Computed values

According to r2SCAN meta-GGA, SrCuSn2Ge [I4mm] has a V/N of 23.7 Å^3/atom.

According to DFT (PBEsol), TaSiC₂ [No. 115] has a ⟨ρλ⟩ (orientational average) of 10.77 10⁻¹⁶ Ω m², a ρλ perpendicular to the c-axis of 9.418 10⁻¹⁶ Ω m², a (ρλ)_c of 15.12 10⁻¹⁶ Ω m², a Hill-averaged Poisson ratio of 0.369, a longitudinal wave velocity of the polycrystalline aggregate of 5.979 km/s and a v_t (polycrystal) of 2.724 km/s.

At the r2SCAN meta-GGA level, SrPrCrO4 [I4mm] (remark: 4f moments left out) shows a net magnetic moment μ of 0.00 μ_B/atom.

At the r2SCAN meta-GGA level, KNa₂BN₂ [No. 139] shows a shear elastic modulus of 9 GPa and a Young's modulus of 27 GPa.